Computed values

Calculations on CrMgH6 [R-3] with HSE (remark: another spin order may be lower) yield a net magnetic moment of 2.39 μB/formula unit.
With GGA-PBEsol, we obtain for AlCo4Ge3 [R3] a net magnetic moment of 0.97 μB/formula unit.
With r2SCAN+rVV10, we obtain for UMgI6 [P-31m] a net magnetic moment of 0.00 μB/formula unit.
Calculations on manganese(III) oxide [R-3] with SCAN+rVV10 (remark: other calculations of this phase find no net moment) yield a net magnetic moment of 8.0 μB/formula unit.
With RPBE, we obtain for Heusler Ni2MnSn [Fm-3m] a net magnetic moment of 4.19 μB/formula unit.
Calculations on RuV2 [P-3m1] with r²SCAN yield a net magnetic moment of 0.00 μB/formula unit.
With r2SCAN+rVV10, we obtain for OsLiO4 [P2/c] (remark: the magnetic order is undecided) a net magnetic moment of 0.07 μB/formula unit.
With r²SCAN, we obtain for ScAsTe [P4/nmm] a net magnetic moment of 0.00 μB/formula unit.